First-principles data

PBE0 predicts that tetragonal Li<sub>10</sub>Zn<sub>4</sub>O<sub>9</sub> (P4<sub>2</sub>/nmc, No. 137) has a magnetic moment per formula unit of 0.00 μB.
DFT (r2SCAN) predicts that triclinic BiMoO<sub>4</sub> (P-1, No. 2) has a magnetic moment per formula unit of 0.00 μB.